First-principles data

crystal & space group & functional & result \\
\hline
Cd$_4$H$_5$F$_3$ & No. 215 & PET-MAD-S 1.6 (machine-learned potential) & conventional cell volume 142.6 Å³; number of formula units Z 1 \\
Ga$_4$GeSe$_3$ & No. 13 & SevenNet-0 (machine-learned potential) & conventional cell volume 330.4 Å³; number of formula units Z 2; volume per atom 20.65 Å³ \\
CdZnSeTe & P3m1 & SevenNet-l3i5 (machine-learned potential) & conventional cell volume 119.3 Å³; number of formula units Z 1 \\
WSSe & No. 58 & PET-OMAD-S+D3(BJ) (machine-learned potential) & conventional cell volume (12 atoms) 212.8 Å³ \\
ThGa & No. 63 & r2SCAN+SOC & conventional cell volume (Z = 4) 205.3 Å³ \\
Cu3VSSe3 & R3m & r2SCAN meta-GGA & conventional cell volume (hexagonal axes) 507.1 Å³; number of formula units Z 3; volume per atom 21.13 Å³ \\
Hf$_3$Ti$_3$Ge$_2$Si & No. 189 & BEEF-vdW & conventional cell volume (Z = 1) 158.7 Å³ \\
Hf$_{12}$Re$_5$Os$_4$Au$_5$ & No. 123 & r2SCAN meta-GGA & conventional cell volume 459.7 Å³; number of atoms in the cell 26 \\
Rh$_3$Pt$_2$Ge$_3$ & No. 55 & r2SCAN meta-GGA & conventional cell volume (Z = 2) 238.6 Å³; volume per atom 14.91 Å³ \\
In$_4$AsP$_3$ & No. 38 & r2SCAN+rVV10 & conventional cell volume 417.9 Å³; number of formula units Z 2 \\
AgInSb$_2$ & No. 12 & DFT (PBE) & conventional cell volume (8 atoms) 205.8 Å³ \\
K$_2$MnTe$_2$ & No. 72 & r2SCAN meta-GGA & conventional cell volume 728.8 Å³; number of formula units Z 4 \\
Mg4ZnCdSe6 & P1 & DFT (PBEsol) & conventional cell volume (12 atoms) 309.6 Å³ \\
SrTiRuO6 & P2 & r2SCAN meta-GGA & conventional cell volume (Z = 2) 245.0 Å³ \\
fcc Ag & - & SevenNet-0 (machine-learned potential) & conventional cell volume (4 atoms) 72.37 Å³; volume per atom 18.09 Å³ \\
ThRhP & P63/mmc & r2SCAN meta-GGA & conventional cell volume (Z = 2) 118.1 Å³; volume per atom 19.69 Å³ \\